Sr<sub>2</sub>AlNbO<sub>6</sub> (Fm-3m), +1% (110) biaxial strain by HSE06 -> computed minimum vertical band gap 4.419 eV
C<sub>52</sub>H<sub>32</sub>N<sub>6</sub> (P-1) by HSE06+D3 -> computed minimum vertical band gap 2.397 eV
GeSi3 (P2/m), -1.5% biaxial strain in the (010) plane by r2SCAN -> computed minimum vertical band gap 0.315 eV
RbIrS<sub>2</sub> (P6<sub>3</sub>/mmc) by LDA (VWN) -> computed minimum vertical band gap 1.130 eV
C2I6Se (P21/m), at 3 GPa by rev-vdW-DF2 (remark: doubtful: the gap is so narrow that the bands may be crossed or inverted) -> computed minimum vertical band gap 0.219 eV
Rb<sub>2</sub>SeI<sub>4</sub> (I4/mmm), with the lattice vectors of K<sub>2</sub>SeI<sub>4</sub> by PBEsol -> computed minimum vertical band gap 1.472 eV
Cu<sub>2</sub>Ga<sub>2</sub>STe<sub>3</sub> (C2) by r2SCANh -> computed minimum vertical band gap 1.424 eV
SrHfSe<sub>3</sub> (Amm2), with the lattice vectors of BaHfSe<sub>3</sub> by SCAN0 -> computed minimum vertical band gap 2.424 eV, median photon energy hν for optical transitions 5.149 eV
Rb3Ag3Sb2 (R-3m), on the lattice of Cs3Ag3Sb2 by DD-RSH-CAM -> computed minimum vertical band gap 2.119 eV
Ge<sub>2</sub>O<sub>3</sub>H<sub>2</sub> (R-3) by GW (G₀W₀@PBEsol) -> computed minimum vertical band gap 7.434 eV, median photon energy hν for optical transitions 12.97 eV
Pb<sub>2</sub>CdBeTe<sub>4</sub> (P3m1) by r2SCANh -> computed minimum vertical band gap 1.537 eV
In<sub>4</sub>AlAs<sub>4</sub>Sb (R3m) by evGW0@r2SCAN (remark: doubtful: the result may have an error that comes from the set-up or the analysis) -> computed minimum vertical band gap 0.520 eV